First-principles data

Q: What does MACE-MPA-0 (machine-learned potential) give for CoPt3Ni2Ti3 (Imm2)?
A: The cell volume V is 266.8 Å³, the number of formula units Z is 2 and the volume per atom is 14.82 Å³.

Task: estimate the optB88-vdW result for ReSeTe (P-6m2).
Answer: cell volume (6 atoms) 147.4 Å³ and volume per atom 24.57 Å³

Q: What does r2SCAN+rVV10 give for Rb2GeCl6 (Fm-3m)?
A: The cell volume V (Z = 4) is 947.5 Å³.

Q: What does r2SCAN meta-GGA give for Pt6Si2As (I4/mmm)?
A: The volume of the conventional unit cell (Z = 2) is 289.1 Å³ and the volume per atom is 16.06 Å³.

Task: estimate the r2SCAN meta-GGA result for MgRuAs (P4/nmm).
Answer: unit-cell volume (6 atoms) 101.9 Å³

Q: What does r2SCAN+U give for Cu3Co3Te2O16 (P1)?
A: The unit-cell volume (Z = 1) is 252.7 Å³.

Q: What does PBE+D3(BJ) give for L12 Ag3Au (Pm-3m)?
A: The volume of the unit cell is 67.51 Å³, the number of formula units Z is 1 and the volume per atom is 16.88 Å³.

Q: What does GGA-PBEsol give for ordered Si0.5Ge0.5 (Pmma)?
A: The cell volume V (4 atoms) is 85.08 Å³ and the volume per atom is 21.27 Å³.

Task: estimate the optB88-vdW result for Au7Ag3Sn2Bi3 (P3m1).
Answer: volume of the unit cell 355.7 Å³ and number of atoms in the cell 15

Q: What does r2SCAN+U give for CaFe4V2O12 (P63/mmc)?
A: The unit cell volume is 471.6 Å³, the number of atoms in the cell is 38 and the volume per atom is 12.41 Å³.

Q: What does r2SCAN meta-GGA give for WCoPt2 (Cmcm)?
A: The unit cell volume is 228.9 Å³, the number of atoms in the cell is 16 and the volume per atom is 14.30 Å³.

Q: What does SevenNet-0 (machine-learned potential) give for Mg2SnO4 (Cmc21)?
A: The unit-cell volume is 309.4 Å³, the number of atoms in the cell is 28 and the volume per atom is 11.05 Å³.

Task: estimate the HSE06 hybrid DFT result for Li3AcBi2 (P-3m1).
Answer: unit cell volume (6 atoms) 154.1 Å³

Q: What does GGA-PBEsol give for Ca4Au (Pm-3m)?
A: The cell volume V (Z = 1) is 186.9 Å³ and the volume per atom is 37.39 Å³.

Task: estimate the GGA-PBEsol result for Zr4WC5 (R-3m).
Answer: cell volume (hexagonal axes) 364.4 Å³ and number of formula units Z 3

Task: estimate the GGA-PBEsol result for YbRbSSe (R3m).
Answer: unit cell volume (hexagonal axes, Z = 3) 329.1 Å³